With r²SCAN, we obtain for the TiSi/InGaP2 (110) interface a specific interface energy γi of 0.688 J m⁻².
With r²SCAN, we obtain for the Pd2Ga/6H-SiC (000-1) interface a specific interface energy γi of 1.49 J m⁻².
Calculations on Lu3Si5 on Si(001), with segregated O with r²SCAN yield a specific interface energy γi of 0.10 J m⁻².
Calculations on MgB2 on β-Ga2O3(-201) with r²SCAN yield a specific interface energy γi of -2.32 J m⁻².